First-principles data

| Crystal | Symmetry | Functional | Result |
|---|---|---|---|
| Fe4CoPt3 | No. 139 | r²SCAN | ΔE_hull 56 meV/atom; E_coh 5.31 eV atom⁻¹; electronic density of states at the Fermi level N(EF) 0.85 per eV per atom; unenhanced Sommerfeld coefficient γ 16.00 mJ/(mol K²); ρ 13.46 g/cm³; formation enthalpy with spin-orbit coupling -0.246 eV atom⁻¹ |
| Ca2Pt6SiB | No. 166 | r²SCAN | ΔE_hull 45 meV/atom; E_coh 5.79 eV atom⁻¹; electronic density of states at the Fermi level N(EF) 0.22 per eV per atom; unenhanced Sommerfeld coefficient γ 5.1 mJ/(mol K²); ρ 12.43 g/cm³; formation enthalpy with spin-orbit coupling -0.835 eV atom⁻¹ |
| Ba2Fe4CP3 | Amm2 | r²SCAN | ΔE_hull 104 meV/atom; E_coh 4.61 eV atom⁻¹; electronic density of states at the Fermi level N(EF) 0.33 per eV per atom; unenhanced Sommerfeld coefficient γ 7.9 mJ/(mol K²); ρ 5.61 g/cm³ |
| NbSeS | P-6m2 | r2SCAN+rVV10 | ΔE_hull 19 meV/atom; E_coh 5.29 eV atom⁻¹; electronic density of states at the Fermi level N(EF) 0.46 per eV per atom; unenhanced Sommerfeld coefficient γ 3.24 mJ/(mol K²); ρ 5.41 g/cm³ |